DFT results

Calculations on Sn2WF8 [C2/m] with r2SCAN+U+rVV10 yield a net magnetization of 0.2 μ_B/atom.

Calculations on LuMgAu2Sn2 [P-4m2] with r2SCAN, for the best-conducting or the mean polarisation (remark: above a zero of ε1 at 1.32 eV that is too damped to count) yield a lowest plasmon energy (best-conducting or mean polarization) of 13.39 eV.